First-principles data

Q: What does hybrid DFT (HSE06) give for vanadium replacing Te in a-Te0.3333O0.6667 (remark: this method failed its lab check; a learned potential made the glass; the carrier often lies away from the defect)?
A: The standard deviation over sites of the transition level above valence band (-1/-2) is 0.36 eV and the standard deviation over sites of the transition level above valence band (0/-2) is 0.25 eV.